Simulation summary

YHfCu2Ga2 (space group P-6m2) was studied in r2SCAN, where its ε$_1$ at 633 nm equals -1.7 and its imaginary permittivity ε″ at 633 nm equals 15.
Within r²SCAN+D4, W$_{26}$S$_{53}$ (space group P1) is found to have an isolated-layer ionization energy IE (work function if metallic) of 5.95 eV, a vacuum level difference across the freestanding monolayer of 0.14 eV, a calculated bulk-to-monolayer band-gap widening of 0.48 eV, a net sheet magnetisation of a free-standing layer of 0 μB per nm² and an E$_{exf}$ per unit area of 15.5 meV/Å^2.
Within r²SCAN+rVV10, Ba2SiSe3S (space group P21) is found to have an incompressibility of 33 GPa.
BaCuCrS$_3$ (space group P2$_1$/m) was studied in r2SCAN (remark: doubtful), where its orientationally averaged effective hole mass (harmonic average) equals 0.951 m_e.
Pd$_4$SnSb$_3$ (space group Imm2) was studied in r²SCAN, with independent particles, where its film extinction coefficient at 365 nm equals 2.35 and its n$_{film}$(365 nm) equals 1.85.
A Mg-on-Na antisite defect in Na$_6$MgS$_4$ (space group P6$_3$mc) (6c (0.15, 0.85, 0)) was studied in DD-RSH-CAM (remark: further charges may be stable), where its trap level E$_t$ − E$_v$ (+1/−1) equals 4.66 eV and its trap depth E$_c$ − E$_t$ (+1/−1) equals 0.20 eV.
Within r²SCAN+rVV10, Cu2MgSiTe4 (space group I-42m) (calculated at 600 K) is found to have an intragrain lattice thermal conductivity along a for a grain size of 100 nm of 1.7 W m⁻¹ K⁻¹, an intragrain lattice thermal conductivity along b for a grain size of 100 nm of 1.7 W m⁻¹ K⁻¹ and a c-axis κ$_{ph}$ within one 100 nm crystallite of 1.3 W m⁻¹ K⁻¹.
Within r²SCAN+rVV10, PdAuAl$_2$ (space group C2/m) (remark: doubtful: it includes the strain energy of another functional's geometry) is found to have a relative total energy (P$\bar{3}$m1 phase taken as zero) of -110.9 meV atom⁻¹.
Holes in AlGeS (space group R-3m) was studied in r²SCAN + spin-orbit coupling (remark: The undoped crystal's own electrons and holes change the coefficient by 10 μV/K or more up to 10¹⁸ per cm³ at 600 K and up to 10¹⁹ at 900 K, and the second set's often at heavier doping and lower temperature too. Those values hang on the gap, and on giving electrons and holes the same relaxation time. r2SCAN usually makes a gap too narrow. HSE06 gives these bands a gap of 0.78 eV), where its peak relaxation-time-normalized power factor at 300 K equals 4.7 ×10¹⁰ W/(m K² s), its peak relaxation-time-normalized power factor at 600 K equals 14 ×10¹⁰ W/(m K² s) and its peak relaxation-time-normalized power factor at 900 K equals 24 ×10¹⁰ W/(m K² s).
Within r²SCAN+U+rVV10, Cs$_3$TiBr$_6$ (space group C2/c) is found to have an electric field gradient (EFG) V$_{zz}$ at titanium nuclei of 8.59 ×10²¹ V/m², a (V$_{xx}$ − V$_{yy}$)/V$_{zz}$ at the Ti site of 0.06, an absolute value of the nuclear quadrupole coupling constant of titanium of 51.3 MHz and a highest nuclear quadrupole resonance frequency of titanium of 11.0 MHz.
ErHg (space group Pm$\bar{3}$m) was studied in r2SCAN, where its unscreened Drude plasma frequency ħω_p equals 5.08 eV, its lowest bulk plasmon energy equals 7.46 eV, its fraction of incident sunlight absorbed by an opaque specimen equals 44 %, its luminous transmittance T$_{lum}$ for a 10 nm thin film equals 27 % and its average interband dielectric loss factor ε″ over the 800–2500 nm band equals 15.
Within r²SCAN+D3(BJ)-ATM, ZnCdAl2I8 (space group P1) is found to have a volume of 39 Å³ per atom.
Within r2SCAN, CaTlH (space group P4/nmm) is found to have an average atomic basin volume of calcium from Bader analysis of 14.5 Å^3, an average atomic basin volume of thallium from Bader analysis of 35.2 Å^3 and an average atomic basin volume of hydrogen from Bader analysis of 11.6 Å^3.
Within r2SCAN, Sr$_{12}$Pd$_6$Bi (space group Im$\bar{3}$) is found to have a closest Pd–Pd contact distance of 2.68 Å, a minimum Sr–Pd interatomic distance of 2.99 Å and a minimum Sr–Bi interatomic distance of 3.94 Å.
Within r2SCAN, delta-SrSiO$_3$ (at a temperature of 600 K) is found to have an intragrain lattice thermal conductivity along a for a grain size of 100 nm of 1.2 W m⁻¹ K⁻¹, an intragrain lattice thermal conductivity along b for a grain size of 100 nm of 1.3 W m⁻¹ K⁻¹ and a c-axis κ$_{ph}$ within one 100 nm crystallite of 1.2 W m⁻¹ K⁻¹.
Sc$_8$SnS$_4$ (space group I4/m) was studied in r2SCAN, where its unscreened Drude plasma frequency ħω_p equals 1.95 eV, its lowest bare plasma energy over all polarisations equals 1.52 eV, its lowest bulk plasmon energy equals 16.84 eV, its plasmonic quality factor −ε$_1$/ε$_2$ at 633 nm equals 0.03, its fraction of incident sunlight absorbed by an opaque specimen equals 48 % and its luminous transmittance T$_{lum}$ for a 10 nm thin film equals 37 %.